First-principles data

ZrN in P-62m | LDA | unit cell volume: 76.11 Å³ | number of formula units Z: 3
Ba3As5PN8O6 in P1 | r2SCAN | unit cell volume: 335.9 Å³ | number of formula units Z: 1 | volume per atom: 14.60 Å³
As2GaAl2N5 in R3m | PET-OMAD-S (machine-learned potential) | unit cell volume (hexagonal axes, Z = 3): 379.9 Å³ | volume per atom: 12.66 Å³
AgBaCoH6 in F-43m | MACE-MPA-0 (machine-learned potential) | unit cell volume (Z = 4): 412.0 Å³
Tl3ScS3 in P21/m | r2SCAN+rVV10 | unit cell volume: 365.4 Å³ | number of atoms in the cell: 14
Pd3Te2 in Cmcm | PBEsol | unit cell volume (20 atoms): 383.4 Å³ | volume per atom: 19.17 Å³
tetragonal PbTiO3 in P4mm | rVV10 | unit cell volume (5 atoms): 68.05 Å³
ferroelectric LiTaO3 in R3c | PET-OMAD-S+D3(BJ) (machine-learned potential) | unit cell volume (hexagonal axes, Z = 6): 307.1 Å³
K3RbGe2As4 in Cm | PBEsol | unit cell volume (20 atoms): 618.9 Å³ | volume per atom: 30.94 Å³
cubic Laves phase YRh2 | r2SCAN | unit cell volume (24 atoms): 421.7 Å³ | volume per atom: 17.57 Å³
Ag2BiAsS4 in C2/m | PBEsol | unit cell volume: 314.6 Å³ | number of atoms in the cell: 16 | volume per atom: 19.66 Å³
Sn2ZrSiGe4 in Pm | PBEsol | unit cell volume: 213.4 Å³ | number of formula units Z: 1
Hf2InN in P63/mmc | r2SCAN | unit cell volume: 133.9 Å³ | number of formula units Z: 2
TiMn2 in P63/mmc | r2SCAN | unit cell volume (Z = 4): 170.2 Å³
Mn2SnSi in P-6m2 | PET-OMat-S (machine-learned potential) | unit cell volume: 192.0 Å³ | number of formula units Z: 3 | volume per atom: 16.00 Å³
LiFe6SiGe3 in R3m | PBEsol | unit cell volume (hexagonal axes): 400.7 Å³ | number of atoms in the cell: 33 | volume per atom: 12.14 Å³